Calculated properties

Co2Pt2Rh3 (space group Cm) | PBEsol+DMFT | Sommerfeld constant: 65.450 mJ/(mol K²)
AuIrS2 (gold iridium sulfide) (space group R-3m) | r²SCAN | Cv(50 K): 26.4 J/(mol K) | Cv(100 K): 47.6 J/(mol K) | Cv(200 K): 75.2 J/(mol K) | Cv(298 K): 86.8 J/(mol K) | Cv(600 K): 96.0 J/(mol K) | Cv(1000 K): 98.4 J/(mol K)
CuSn2SbTe4 (space group R3m) | a learned potential, harmonic, on a structure that the potential relaxed and DFT didn't | edge ratio ν_high/ν_low of the lowest-lying vibrational band gap predicted by an ML potential (1 for a gapless spectrum): 1 | MLIP zero-point energy E_ZPE: 16.5 meV per atom | S_vib (298 K, MLIP): 392.0 J/(mol K)
Y-Rh-Al compound YRhAl4 (space group Cmcm) | r²SCAN | energy above the ground-state hull: 82 meV per atom | atomization energy per atom: 4.71 eV/atom | density of states at the Fermi level: 0.28 per eV per atom | bare linear specific-heat coefficient γb: 3.96 mJ/(mol K²) | ρ_calc: 4.60 g/cc
GeAsS glass (atomic ratio Ge:As:S = 18:32:50) | r2SCAN+rVV10 (remark: a learned potential made the glass) | vibrational entropy at 300 K: 3.96 k_B per atom | phonon zero-point energy: 38.2 meV per atom
Y2CuGe6 (yttrium copper germanide) (space group Amm2) | r²SCAN | energy above the ground-state hull: 67 meV per atom | atomization energy per atom: 4.37 eV/atom | density of states at the Fermi level: 0.22 per eV per atom | bare linear specific-heat coefficient γb: 4.59 mJ/(mol K²) | ρ_calc: 6.42 g/cc
amorphous Fe52P25Co23 | r²SCAN (remark: a learned potential made the glass) | vibrational entropy at 300 K: 3.32 k_B per atom | phonon zero-point energy: 41.5 meV per atom
LaNiPdSi2 (lanthanum nickel palladium silicide) (space group I-4m2) | r²SCAN | energy above the ground-state hull: 32 meV per atom | atomization energy per atom: 5.24 eV/atom | density of states at the Fermi level: 0.61 per eV per atom | bare linear specific-heat coefficient γb: 7.15 mJ/(mol K²) | ρ_calc: 6.90 g/cc
La-Co-Au compound La5CoAu2 (space group Pbam) | r²SCAN | energy above the ground-state hull: 9 meV per atom | atomization energy per atom: 4.39 eV/atom | density of states at the Fermi level: 1.09 per eV per atom | bare linear specific-heat coefficient γb: 20.56 mJ/(mol K²) | ρ_calc: 8.18 g/cc | ΔEf with SOC: -0.500 eV/atom
manganese tetraboride (MnB4) (space group Immm), +2.4% equibiaxial strain in (100), other strain components zero | PBEsol+DMFT | Sommerfeld constant: 9.720 mJ/(mol K²)
Zr-Ir-Ga compound Zr4IrGa (space group P4/mcc) | r²SCAN | energy above the ground-state hull: 42 meV per atom | atomization energy per atom: 6.06 eV/atom | density of states at the Fermi level: 1.09 per eV per atom | bare linear specific-heat coefficient γb: 15.42 mJ/(mol K²) | ρ_calc: 8.46 g/cc | ΔEf with SOC: -0.612 eV/atom
Fe4ZnAl5 (space group Pmmm) | r²SCAN | energy above the ground-state hull: 68 meV per atom | atomization energy per atom: 3.97 eV/atom | density of states at the Fermi level: 0.33 per eV per atom | bare linear specific-heat coefficient γb: 7.7 mJ/(mol K²) | ρ_calc: 5.44 g/cc
CuZnV2O7 (space group C2) | r²SCAN | phonon entropy at 50 K: 20 J/(mol K) | phonon entropy at 100 K: 64 J/(mol K) | phonon entropy at 200 K: 154 J/(mol K) | phonon entropy at 298 K: 228 J/(mol K) | phonon entropy at 600 K: 387 J/(mol K) | phonon entropy at 1000 K: 519 J/(mol K)
Sc-Pt-Ga-Sn compound Sc2Pt4GaSn (space group Amm2) | r²SCAN | energy above the ground-state hull: 47 meV per atom | atomization energy per atom: 5.63 eV/atom | density of states at the Fermi level: 0.33 per eV per atom | bare linear specific-heat coefficient γb: 6.24 mJ/(mol K²) | ρ_calc: 12.48 g/cc | ΔEf with SOC: -0.992 eV/atom
Y2Ni4InSi3 (space group P-4m2) | r²SCAN | energy above the ground-state hull: 64 meV per atom | atomization energy per atom: 5.04 eV/atom | density of states at the Fermi level: 0.51 per eV per atom | bare linear specific-heat coefficient γb: 12.0 mJ/(mol K²) | ρ_calc: 6.45 g/cc
AuBe5-type HfNi5 | PBEsol+DMFT | Sommerfeld constant: 30.954 mJ/(mol K²)